Simulation summary

| crystal | space group | functional | remark | result |
|---|---|---|---|---|
| PtNb<sub>2</sub>Se<sub>6</sub> | C2/m | rVV10 | - | cell volume 413.0 Å³; number of atoms in the cell 18 |
| H<sub>3</sub>PO<sub>4</sub> | P2<sub>1</sub>/c | vdW-DF-cx | - | cell volume (Z = 4) 326.4 Å³ |
| Cs<sub>2</sub>ClF | P4/mmm | DFT (PBEsol) | - | cell volume (4 atoms) 140.7 Å³; volume per atom 35.17 Å³ |
| Rb<sub>4</sub>ZnCdPbSn | Cm | vdW-DF-cx | - | cell volume 617.1 Å³; number of atoms in the cell 16; volume per atom 38.57 Å³ |
| Yb<sub>4</sub>H<sub>4</sub>BrCl<sub>3</sub> | I4mm | DFT (PBEsol) | doubtful: it relaxed to a cell whose proportions differ from the given one's by over 8% | cell volume (Z = 2) 386.0 Å³ |
| Mn<sub>4</sub>Pd<sub>3</sub>Ni | I4/mmm | DFT (PBEsol) | - | cell volume 221.0 Å³; number of atoms in the cell 16 |
| TaAl<sub>5</sub> | P6<sub>3</sub>22 | EAM (force field) | - | cell volume (Z = 2) 201.6 Å³ |
| Tl<sub>3</sub>VS<sub>4</sub> | I-43m | vdW-DF-cx | - | cell volume 415.5 Å³; number of formula units Z 2 |
| Ca2BiTaO6 | I4/m | MACE-MPA-0 (machine-learned potential) | - | cell volume (20 atoms) 291.2 Å³ |
| BaTiO3 | P63/mmc | PET-OMat-S (machine-learned potential) | - | cell volume (Z = 2) 151.9 Å³ |
| HfTiPtSe<sub>6</sub> | P3m1 | PBE+D3(BJ) | - | cell volume (Z = 1) 196.6 Å³ |
| Cs2Ba2TiNb2O10 | Cmce | DFT (r2SCAN) | - | cell volume (Z = 4) 1149 Å³; volume per atom 16.90 Å³ |